Calculated properties

crystal, symmetry, functional, largest lasting moment of a d shell in the paramagnet [μB], largest instantaneous moment of a d shell [μB], mass enhancement of the quasiparticles
FeNiAs, P-62m, PBEsol+DMFT, 1.353, 2.114, 3.104
copper molybdenum arsenide (Cu3MoAs2), P-4m2, PBEsol+DMFT, 0.195, 1.772, 1.096